Computed values

formula & symmetry & system & method & remark & result \\
\hline
M-type lutetium orthotantalate & #15 & - & TPSS & - & calculated VBM–CBM gap 4.2 eV \\
Bi$_{12}$SnO$_{20}$ & #197 & (110) face & r²SCAN & - & surface energy γ 0.6 J/m² \\
MgB$_2$C$_2$ & #64 & Al$_{C}$, 16g site at (0.12, 0.17, 0.22), under growth conditions most favorable to the defect & r2SCAN with HSE06 band edges & further charges may be stable & energy of defect formation with the Fermi level at the gap centre 5.30 eV \\
KNaS & Pnma & P on S's site & r2SCAN with HSE06 band edges & - & zero-phonon line for hole capture in charge state -1 2.09 eV; reorganization energy for hole capture by the q = -1 defect 0.57 eV; mean energy of the phonons coupled to hole capture by a centre of charge -1 27 meV; lower-bound estimate of the Huang–Rhys parameter S for hole trapping in charge state -1 21.4; classical barrier ΔE$_b$ for non-radiative hole capture in the -1 charge state 1.01 eV; emission maximum assuming radiative hole capture by a center of charge -1 1.52 eV \\
FrLiZnTeSe & C2221 & - & GGA-PBEsol & - & lowest optical phonon frequency at Γ (imaginary shown as negative) 36.73 cm⁻¹; mean clamped-ion dielectric constant 6.027; long-wavelength index of refraction (isotropic average) 2.455 \\
GaP(110) (F$\bar{4}$3m)/AlF$_3$(10$\bar{1}$4) (R$\bar{3}$c) & - & - & r2SCAN+rVV10 with HSE06 band edges & - & ΔE$_v$ (GaP relative to AlF$_3$) 6.74 eV; ΔE$_c$ (GaP relative to AlF$_3$) -1.79 eV \\
MnPdO$_4$ & #14 & Pt$_{Pd}$, substituted fraction x = 1/6 & MS1 & - & calculated maximum bandgap in the neighbourhood of the Fermi energy 0.472 eV; calculated energy gap between occupied and unoccupied states 0.472 eV \\
magnesium disulfate & #2 & p-type conduction & HSE06 with spin–orbit coupling & The holes are so heavy that they may hop rather than move in bands, which the calculation assumes & peak τ-scaled power factor σS²/τ at 300 K 4.2 ×10¹⁰ W/(m K² s); peak τ-scaled power factor σS²/τ at 600 K 3.7 ×10¹⁰ W/(m K² s); peak τ-scaled power factor σS²/τ at 900 K 3.3 ×10¹⁰ W/(m K² s) \\
CsO8P2Ta(101) & No. 12 & O termination above O and 2 O & r²SCAN & - & change in distance of the outermost O atoms from the slab midplane on relaxation -0.31 Å \\
SrPb$_2$Bi & #123 & +0.8% equibiaxial strain in (110) & GGA-PBEsol & - & lowest optical phonon frequency at Γ (imaginary shown as negative) 34.21 cm⁻¹ \\
Mo$_3$Ni$_2$ & #12 & - & r²SCAN & - & lowest optical phonon frequency at Γ (imaginary shown as negative) 130.4 cm⁻¹ \\
SrPuN$_2$ & #194 & - & r²SCAN & - & first-neighbor distance r(Pu–N) 2.38 Å; first-neighbor distance r(Sr–N) 2.73 Å \\